Computed values

PBEsol, with HSE06's band energies run on rhombohedral TiRb2TeO6 (R3, No. 146) finished: relative contribution of acoustic modes to the resistivity of holes, to the nearest 5% = 5 %, momentum scattering time of holes = 1 fs, hole mobility μh along the tetragonal, trigonal or hexagonal c axis = 0.0 cm²/Vs, hole mobility along the highest-mobility axis (full matrix elements) = 0.0 cm²/Vs, abs(S) at nh = 10¹⁸ cm⁻³ (same model) = 790 μV/K, valence-band DOS mass m*_DOS based on HSE06 band energies = 18.87 m₀